DFT results

As measured, Ca3Be2(HPO4)2(PO4)2·4H2O (P21/c) has a refractive index of 1.566 (fransoletite, at 589 nm, middle principal value). Within r²SCAN shifted to the HSE06 gap, fransoletite (Ca$_3$Be$_2$(HPO$_4$)$_2$(PO$_4$)$_2$·4H$_2$O) is found to have a RI (long-wavelength limit) of 1.57, an ion-clamped dielectric constant of 2.47, a n(589 nm) of 1.58, a long-wavelength refractive-index anisotropy of 0.026, a birefringence at 589 nm of 0.026 and an Abbe number V$_d$ of 85.

CoRu$_4$Ir$_4$ (I4/mmm) was studied in r²SCAN + spin-orbit coupling, where its μ$_{orb}$ of Co (spins ∥ c) equals 0.109 Bohr magnetons, its μ$_{orb}$ of Ru (spins ∥ c) equals 0.004 Bohr magnetons and its orbital moment of Ru for a-axis magnetisation equals 0.000 Bohr magnetons.

Cu$_3$TaTe$_3$Se (R3m) (for T = 600 K) was studied in r²SCAN+rVV10, where its lattice contribution to the thermal conductivity equals 2.3 W/(m·K), its phonon thermal conductivity of the isotopically pure crystal equals 2.3 W/(m·K), its phonon thermal conductivity for a grain size of 100 nm equals 1.5 W/(m·K), its lattice component of thermal diffusivity equals 1.4 mm²/s, its C$_V$/V equals 1.65 MJ/(m³ K) and its heat-capacity-weighted relative anharmonic linewidth (% of phonon frequency) equals 3.6.

Within r²SCAN, Y$_3$Mg$_3$AuAl$_2$ (P$\bar{6}$2m) is found to have a first-neighbor distance r(Mg–Au) of 2.83 Å, a first-neighbor distance r(Mg–Al) of 2.88 Å and a first-neighbor distance r(Y–Au) of 3.07 Å.

NaTa$_3$O$_8$ (Ibam) was studied in r²SCAN, where its phonon frequency ω of the mode with the highest Raman intensity equals 73 cm-1, its area percentage of the strongest Raman peak equals 32, its scattering efficiency of the strongest Raman line equals 480 ×10⁻⁹ per cm per sr, its Raman scattering efficiency integrated over the whole spectrum equals 1500 ×10⁻⁹ per cm per sr and its mean ε$_∞$ equals 5.18.

Within r²SCAN, PdPtCuIn (Pmmm) is found to have a Pd 4d contribution to N(E$_F$) in states per eV per Pd atom of 0.13, a Pt 5d contribution to N(E$_F$) in states per eV per Pt atom of 0.14, a Cu 3d contribution to N(E$_F$) in states per eV per Cu atom of 0.091, an In 5s contribution to N(E$_F$) in states per eV per In atom of 0.088 and an In 5p contribution to N(E$_F$) in states per eV per In atom of 0.23.

PSN (C2/m) was studied in HSE, where its V/N equals 13.3 Å³/atom.

WO(PO$_4$) (C2/c) was studied in r²SCAN+U, where its V$_{zz}$(W) equals 7.41 ×10²¹ V/m², its EFG asymmetry parameter η at the W site equals 0.84, its V$_{zz}$(P) equals 1.61 ×10²¹ V/m² and its EFG asymmetry parameter η at the P site equals 0.99.

Fr$_4$CuBr$_3$ (Cmmm) was studied in GGA-PBEsol, where its V/N equals 48.9 Å³/atom.

Within r²SCAN, Sc5Au4Zn (P4/mmm) is found to have a CIELAB lightness L* of 66, an a* coordinate in CIELAB color space of 10, a colour coordinate b* of 6 and a CIELAB chroma of 11.

Within r²SCAN, Y$_4$AlS$_3$ (Cmmm) is found to have a calculated E$_{gap}$ of 0.00 eV.

NiSiAsP$_2$ (Cm) was studied in r²SCAN, where its optical dielectric constant (real part, 633 nm) equals 13 and its absorptive part ε$_2$ of the complex permittivity for 633 nm light equals 14.

Within r²SCAN, Sm$_3$CuSiS$_7$ (P6$_3$) is found to have a first-neighbor distance r(Si–S) of 2.10 Å, a first-neighbor distance r(Cu–S) of 2.24 Å and a first-neighbor distance r(Sm–S) of 2.81 Å.

Ge$_2$PtS$_6$ (C2/m) was studied in LDA (remark: doubtful: it includes the strain energy of another functional's geometry), where its formation energy equals -0.46 eV atom⁻¹.

Within GGA-PBEsol, Hf3NbN4 (Pmm2) is found to have a V/N of 11.4 Å³/atom.

Within r²SCAN+rVV10, TlBa$_2$BiS$_5$ (Cmc2$_1$) is found to have an energy above the convex hull of 0.0 meV/atom, an atomisation energy per atom of 4.11 eV atom⁻¹, a density of 5.73 g/cc and a formation enthalpy with spin-orbit coupling of -1.323 eV atom⁻¹.

Within r²SCAN+U, ZnMnSi$_4$O$_{10}$ (P4/ncc) is found to have a calculated E$_g$ (direct) of 3.25 eV.

Within r²SCAN+rVV10, CsY$_{14}$Zr$_7$Ni$_{14}$Si$_{14}$Cl$_{14}$ (P$\bar{3}$) is found to have a fraction of the Wulff shape covered by the predominant {hkl} family of 88 %, a flatness of the equilibrium crystal shape of 13.29 and an elongation of the equilibrium crystal habit of 1.

Within r²SCAN+rVV10, trigonal PtS$_2$(0001)/trigonal Pd$_3$P$_2$S$_8$(0001) is found to have an interfacial work of separation of 0.118 J/m2, a shortest interfacial contact distance of 3.45 Å and an interface dipole potential step ΔV of 0.125 eV.

Within r²SCAN+rVV10, NpHBr$_2$ (P6$_3$/mmc) is found to have a max. atomic-sphere spin moment m$_s$ of 3.31 Bohr magnetons.

AcRuPN (P4/nmm) was studied in r²SCAN, where its Ac 6d contribution to N(E$_F$) in states per eV per Ac atom equals 0.33, its Ac 5f contribution to N(E$_F$) in states per eV per Ac atom equals 0.063, its Ru 4d contribution to N(E$_F$) in states per eV per Ru atom equals 0.37, its P 3p contribution to N(E$_F$) in states per eV per P atom equals 0.076 and its N 2p contribution to N(E$_F$) in states per eV per N atom equals 0.098.

Within r²SCAN+rVV10, PtTe (R$\bar{3}$m) is found to have an area-normalized exfoliation energy of 29.9 meV/Å^2, an E$_{exfoliation}$ of 100 meV/atom, an exfoliation energy from a more stable stacking of 41.4 meV/Å^2, a monolayer density of states at the Fermi level of 0.56 per eV per atom and a work function of the layer of 4.77 eV.

Within HISS, ThSi2-type yttrium disilicide (+1.5% biaxial (001) strain at constant perpendicular cell length) is found to have a lowest zone-center optical phonon frequency (negative if imaginary) of 92.97 cm-1.

Within r²SCAN, Sc$_6$PtZn$_5$ (Cmmm) is found to have a worst-axis resistivity scaling figure of merit ρ$_0$ × λ of 26.4 ×10⁻¹⁶ Ω m².

Within r²SCAN+rVV10, TiSb$_2$O$_6$(OH)$_2$ (C2/m) is found to have a V/N of 10.2 Å³/atom.

Hole transport in Ag$_2$Al$_2$Te$_3$S (C2) was studied in r²SCAN + spin-orbit coupling, where its maximum PF/τ at 300 K with a Seebeck coefficient of at least 100 μV/K in magnitude equals 5.4 ×10¹⁰ W/(m K² s).

ZrVCl6 (P-31c) (temperature: 300) was studied in r²SCAN+D3, where its relative weight of four-phonon processes in the scattering of heat-conducting phonons at 300 K (r2SCAN Boltzmann transport) equals 11.5 % and its phonon mean free path at 50% cumulative lattice thermal conductivity at 300 K (BTE, r2SCAN) equals 17.1 nm.

Within r²SCAN+U+rVV10, nickel(II) formate dihydrate (P2$_1$/c) is found to have a magnetic moment of 0.00 Bohr magnetons per atom.

The (010) surface of MgIn2GeN4 (Pmn21) (against: InP) was studied in band alignment (HSE06, as a correction to r²SCAN+rVV10) (remark: about 0.3 eV more on a face of like energy), where its electron injection barrier from InP at the most stable face (HSE06) equals 0.33 eV.

La3Y2NpN6 (C2/m) was studied in r²SCAN, where its V/N equals 16.5 Å³/atom.

Within r²SCAN, anti-NiAs-type niobium(III) nitride (at a pressure of 10 GPa) is found to have a (V − V$_0$)/V$_0$ of -2.777 %.

Within r²SCAN, AuGaS2 (R-3m) is found to have an energy above the convex hull of 55 meV/atom, an atomisation energy per atom of 3.54 eV atom⁻¹, a density of 6.81 g/cc and a formation enthalpy with spin-orbit coupling of -0.485 eV atom⁻¹.